Computed values

compound	space group	theory	heat capacity per unit mass at constant volume and 298 K [kJ/(kg K)]
Sr4BiAsO	I4mm	r2SCAN+rVV10	0.255